| Crystal | Symmetry | Functional | Cd-site Vzz [×10²¹ V/m²] | Cd-site field-gradient asymmetry parameter | Fe-site Vzz [×10²¹ V/m²] | Fe-site field-gradient asymmetry parameter | I-site Vzz [×10²¹ V/m²] | I-site field-gradient asymmetry parameter |
|---|---|---|---|---|---|---|---|---|
| CdFeI₄ | I4̄, No. 82 | r2SCAN+U+rVV10 | 0.28 | 0.01 | 19.6 | 0.00 | -32.8 | 0.72 |